Calculated properties

- InHg2AgS4 (space group Cm, #8): r²SCAN+rVV10 αs (opaque sample) 76 %, visible light transmission (VLT) through a 10 nm film 70 %, hyperbolic bandwidth 0.00 eV, absorptive part ε2 of the interband dielectric function averaged from 800 to 2500 nm 2.1